First-principles data

Formula  Space group  System  Functional  Remark  Result
cadmium selenate  Pmn2₁  electrons  r2SCAN+SOC  -  highest power factor over relaxation time (300 K) 2.5 ×10¹⁰ W/(m K² s); highest power factor over relaxation time (600 K) 6.8 ×10¹⁰ W/(m K² s); highest power factor over relaxation time (900 K) 12 ×10¹⁰ W/(m K² s)
ordered Mg₀.₅Cd₀.₅Te  Pmc2₁  electrons  HSE06+SOC  -  highest power factor over relaxation time (with a coefficient of at least 100 microvolt per K, 900 K) 8.3 ×10¹⁰ W/(m K² s)
AuSiAs  C2  holes  r2SCAN+SOC  The undoped crystal's own electrons and holes change the coefficient by 10 μV/K or more up to 10¹⁸ per cm³ at 600 K and up to 10¹⁹ at 900 K, and the second set's often at heavier doping and lower temperature too. Those values hang on the gap, and on giving electrons and holes the same relaxation time. r2SCAN usually makes a gap too narrow. HSE06 gives these bands a gap of 0.78 eV  highest power factor over relaxation time (300 K) 22 ×10¹⁰ W/(m K² s); highest power factor over relaxation time (600 K) 66 ×10¹⁰ W/(m K² s); highest power factor over relaxation time (900 K) 110 ×10¹⁰ W/(m K² s)
YP₇  P2₁/c  electrons  r2SCAN+SOC  The undoped crystal's own electrons and holes change the coefficient by 10 μV/K or more up to 10¹⁸ per cm³ at 600 K and up to 10¹⁹ at 900 K, and the second set's often at heavier doping and lower temperature too. Those values hang on the gap, and on giving electrons and holes the same relaxation time. r2SCAN usually makes a gap too narrow. HSE06 gives these bands a gap of 1.14 eV  highest power factor over relaxation time (300 K) 9.5 ×10¹⁰ W/(m K² s); highest power factor over relaxation time (600 K) 22 ×10¹⁰ W/(m K² s); highest power factor over relaxation time (900 K) 33 ×10¹⁰ W/(m K² s)